DFT (r2SCAN) predicts that Ca3Rh (Pnma, No. 62) has a resistivity times mean free path along worst axis of 34.7 ×10⁻¹⁶ Ω m². DFT (r2SCAN) gives Ca3AgAu6Ge4 (Imm2, No. 44) a resistivity times mean free path along worst axis of 39.1 ×10⁻¹⁶ Ω m². r2SCAN+rVV10 predicts that BiSb3 (R-3m, No. 166) has a resistivity times mean free path along worst axis of 133 ×10⁻¹⁶ Ω m². DFT (r2SCAN) gives Ca7Sn2GeN2 (Cmmm, No. 65) a resistivity times mean free path along worst axis of 544 ×10⁻¹⁶ Ω m².